DFT results

SbOF (space group Pbca); r2SCAN+rVV10 and r2SCAN; electron Frohlich coupling 2.96; electron polaron binding 149 meV; electron polaron mass 1.4 m_e; hole Frohlich coupling 6.39; mean longitudinal polar phonon 48 meV
As2O5 (space group P41212); r2SCAN meta-GGA; electron Frohlich coupling 1.62; electron polaron binding 123 meV; electron polaron mass 0.54 m_e; hole Frohlich coupling 5.39; hole polaron binding 437 meV; mean longitudinal polar phonon 75 meV
barium magnesium tin sulfide (Ba2MgSnS5) (space group #36); r2SCAN+rVV10 and r2SCAN; electron Frohlich coupling 1.22; electron polaron binding 36 meV; electron polaron mass 0.35 m_e; hole Frohlich coupling 3.15; hole polaron binding 96 meV
potassium sodium carbide (KNaC2) (space group #62); r2SCAN meta-GGA; electron Frohlich coupling 5.26; electron polaron binding 221 meV; hole Frohlich coupling 6.96; mean longitudinal polar phonon 39 meV